Computed values

Mg₄Zn₄TeS₇ [P4̄m2] | DFT (r2SCAN) | formation energy per atom: -1.24 eV per atom
tetragonal FePt(101)/monoclinic SrGa₄O₇(100) junction | r2SCAN+rVV10 (remark: this method failed a lab check: work of separation) | work per unit area to separate the interface into two free surfaces: 2.28 J/m2
Mg3Rh2Ga7 [C2/c] | DFT (r2SCAN) | Rh 4d orbital occupancy per atom: 8.5 | DOS-weighted average of E − E_F over occupied Rh 4d states: -3.11 eV | Ga 4s orbital occupancy per atom: 1.2 | DOS-weighted average of E − E_F over occupied Ga 4s states: -6.61 eV | Ga 4p orbital occupancy per atom: 2.3 | DOS-weighted average of E − E_F over occupied Ga 4p states: -3.64 eV
TiNb [P21/m] | DFT (r2SCAN) | shortest Ti–Ti bond length: 2.69 Å | NN Ti–Nb separation: 2.74 Å
Nb3Se2 [I4/mmm] | r2SCAN+rVV10 | formation energy per atom: -0.72 eV per atom
silver indium chromium sulfide (AgInCr₄S₈) [F4̄3m] | DFT (r2SCAN) | CBM effective mass: 0.24 m_0
Co₃Ni₃Rh₂ intermetallic [Pmmn] | DFT (r2SCAN) | shortest Ni–Ni bond length: 2.42 Å | NN Co–Ni separation: 2.47 Å | NN Co–Rh separation: 2.51 Å
film of tetragonal LaSF(001) on rhombohedral KDyS₂(0001) | r2SCAN+rVV10 with HSE06 band edges (remark: 4f levels left out) | valence band offset ΔE_v (positive if lower in KDyS₂): -2.38 eV | conduction band offset ΔE_c (positive if lower in KDyS₂): -3.19 eV
Ca2FePdO6 [C2/m] | r2SCAN+U | elastic constant C11: 259 GPa | elastic constant C12: 85.7 GPa | elastic constant C13: 130 GPa | elastic constant C22: 234 GPa | elastic constant C23: 121 GPa | elastic constant C33: 269 GPa
Ta2VS6 [C2/m] | r2SCAN+rVV10 | elastic constant C11: 46.5 GPa | elastic constant C12: 12.2 GPa | elastic constant C13: 39.5 GPa | elastic constant C22: 141 GPa | elastic constant C23: 10.7 GPa | elastic constant C33: 65.8 GPa
cesium bismuth telluride (Cs₃BiTe₃) [C2/c] | Boltzmann equation in r2SCAN+rVV10 | mean relative spectral width of the phonon modes at room temperature from Boltzmann transport theory at the r²SCAN level: 12.90 %
BaCa3(CO3)4 [R32] | DFT (r2SCAN) (remark: signs depend on the cell's orientation) | nonlinear optical coefficient d11: 1.53 pm/V
La₄Ru₃ intermetallic [C2/m] | DFT (r2SCAN) | elastic constant C44: 9.1 GPa | elastic constant C55: 17.0 GPa | elastic constant C66: 6.8 GPa | elastic constant C15: -2.9 GPa | elastic constant C25: -2.8 GPa | elastic constant C35: -0.9 GPa
barium aluminum niobate [Fm3̄m] | DFT (r2SCAN) | lowest optical-branch frequency at the BZ center (negative for an imaginary mode): 139.5 cm-1 | mean high-frequency relative permittivity: 4.531 | long-wavelength index of refraction (isotropic average): 2.128 | optical birefringence (extraordinary minus ordinary): 0.000
NaAsTe₂ [C2] | hybrid DFT (HSE06) | computed minimum direct energy gap: 1.27 eV | computed band gap including spin-orbit coupling: 0.82 eV | computed smallest direct gap including spin–orbit coupling (SOC): 1.16 eV
orthorhombic PtGe(101)/tetragonal Cu₂CdSnTe₄(101) junction | r2SCAN+rVV10 | shortest interatomic distance across the interface: 2.57 Å | interfacial dipole shift: 0.01 eV
Mg₃Zn₉Ga₂ intermetallic [Immm] | DFT (r2SCAN) | V_zz at the Ga nucleus: 0.84 ×10²¹ V/m² | EFG asymmetry parameter η at the Ga site: 0.70 | unsigned quadrupole coupling constant (QCC) of Ga: 3.46 MHz | highest zero-field quadrupole resonance frequency of the Ga nuclei: 1.87 MHz
RbPd(SO4)2 [P-1] | hybrid DFT (HSE06) | computed E_gap: 1.19 eV
Al2PAs [P-3m1] | DFT (r2SCAN) | lattice parameter along the a axis: 3.663 Å | c lattice constant: 23.38 Å | density: 3.910 g/cm3 | nearest-neighbor distance averaged over all atoms: 2.560 Å
Hf₂TiMnAl₃ intermetallic [P6mm], -1% [112̄0] uniaxial strain | DFT (PBEsol) | lowest optical-branch frequency at the BZ center (negative for an imaginary mode): 116.2 cm-1
CoTe₆O₁₃ [P1̄] | r2SCAN+U shifted to the HSE06 gap | 589 nm refractive index along an indicatrix axis inclined at 42° to b: 2.22 | n at 589 nm along the indicatrix axis 48° from the crystallographic c axis: 2.31 | 589 nm refractive index along an indicatrix axis inclined at 53° to b: 2.32
NiAs-type magnesium oxide | hybrid DFT (HSE06) | computed direct gap E_g,dir: 6.183 eV [observed: MgO (rock-salt, Fm-3m): band gap = 7.8 eV (approximate)]
marcasite-type ruthenium diantimonide [Pnnm] | DFT (r2SCAN) | energy required to separate the solid into free neutral atoms: 4.06 eV per atom
Li2YbGeOS3 [Cm] | hybrid DFT (HSE06) | computed E_gap: 2.38 eV
K₂PaCl₄F₂ [C2/m] | hybrid DFT (HSE06) | computed E_gap: 3.34 eV
TlNpSe₂Cl [P2₁/m] | r2SCAN+rVV10 shifted to the HSE06 gap | n at 589 nm along the indicatrix axis 4° from the crystallographic c axis: 2.45 | index of refraction at 589 nm approximately perpendicular to the bc-plane: 2.83 | refractive index n_b at 589 nm: 3.05
Ti₄Nb₃ intermetallic [I4/mmm] | DFT (r2SCAN) | orbital-resolved DOS at E_F for Ti 3d (eV⁻¹ per Ti atom): 1.07 | orbital-resolved DOS at E_F for Nb 4d (eV⁻¹ per Nb atom): 0.91
Yb2Ru3Ga10 [P4/mbm] | DFT (r2SCAN) | abs(m_spin) on Yb (SOC): 0.23 μ_B
Rb₃K₃BaHfNb₆O₂₁ [P1] | r2SCAN, of the electrons alone, at long wavelengths | n_max − n_min: 0.081 | index of refraction: 2.200
Ca₃MgIn intermetallic [Cmcm], (0 0 1) face, terminated by Ca₃MgIn over Ca₃MgIn | DFT (r2SCAN) | outward displacement of the outermost Mg atoms relative to the slab centre: -0.03 Å | outward displacement of the outermost In atoms relative to the slab centre: -0.17 Å
Co₂Ge₃O₈ [Pmn2₁] | r2SCAN, with HSE06's ε∞ | total (electronic + ionic) dielectric constant: 10.4
TiTaPt2 [P4/mmm] | DFT (r2SCAN) | computed band gap including spin-orbit coupling: 0.00 eV